Calculated properties

We ran r2SCAN meta-GGA on MgZnNI (Pnma) and found that its energy above the convex hull is 2 meV atom⁻¹, its cohesive energy is 3.01 eV per atom, its crystal density is 4.60 g/cm³ and its ΔH<sub>f</sub> (incl. SOC) is -0.692 eV per atom.
When rhombohedral Ac6US12 (R-3, #148) is calculated with r²SCAN+rVV10, the energy above the convex hull is 82 meV atom⁻¹, the cohesive energy is 5.75 eV per atom, the crystal density is 5.84 g/cm³ and the ΔH<sub>f</sub> (incl. SOC) is -2.282 eV per atom.